The 197Au Mössbauer resonance in AuAgPdY [F-43m] was studied in r2SCAN, where its ΔE_Q(Au) equals 0.00 mm/s.

The 197Au Mössbauer resonance in AuCuHfMg [F-43m] was studied in r2SCAN, where its ΔE_Q(Au) equals 0.00 mm/s.

The 197Au Mössbauer resonance in GaAuPdTi [F-43m] was studied in r2SCAN, where its ΔE_Q(Au) equals 0.00 mm/s.